DFT-r2SCAN predicts that cubic perovskite RbZnF3 has an electron density of states mass of 0.44 m_e, an effective density of conduction states at 300 K of 7.3e+18 per cm³, a distance to the next conduction band of 4.61 eV, a hole mass of 1.3 m_e, a hole density of states mass of 8.2 m_e and an effective density of valence states at 300 K of 5.9e+20 per cm³. DFT-r2SCAN predicts that Ca6MgGa in I4/mmm has a bulk modulus of 23 GPa. HSE06+SOC gives negative charge carriers (e⁻) in orthorhombic Bi2WO6 in Pca21, No. 29 a Seebeck coefficient at 600 K (doping 1e+18 per cm³) of -619 μV/K, a Seebeck coefficient at 600 K (doping 1e+19 per cm³) of -421 μV/K, a Seebeck coefficient at 600 K (doping 1e+20 per cm³) of -228 μV/K and a Seebeck coefficient at 600 K (doping 1e+21 per cm³) of -67 μV/K. DFT-r2SCAN gives K2Cr2US6 (potassium chromium uranium sulfide) in C2/m, No. 12 a hole mass (along a) of 2.0 m_e and a hole mass (along b) of 31 m_e.